Compound, Space group, Theory, Energy at which direct absorption first reaches 10 per micrometre [eV], Direct-transition absorption coefficient α(589 nm) [per μm], Limiting efficiency of a 0.5-micrometre-thick solar cell based on the direct absorption spectrum [%]
NaRa2AmO6, Fm-3m, r2SCAN shifted to the HSE06 gap+SOC, 4.76, 0.00, 0.2